| Crystal | Symmetry | Case | Theory | Result |
|---|---|---|---|---|
| monoclinic SnH₅C₂PO₃ | Cc, #9 | - | r2SCAN+rVV10 | vib. free energy (50 K) 183 meV per atom; vib. free energy (100 K) 181 meV per atom; vib. free energy (200 K) 173 meV per atom; vib. free energy (298 K) 160 meV per atom; vib. free energy (600 K) 99 meV per atom; vib. free energy (1000 K) -22 meV per atom |
| orthorhombic BaAu₂SnSe₄ | I222, #23 | absolute temperature 300 K | r2SCAN+rVV10 | median group velocity v_g of the heat carriers in the most thermally resistive direction 0.76 km/s; median τ_ph (heat carriers, lowest-κ direction) 11 ps |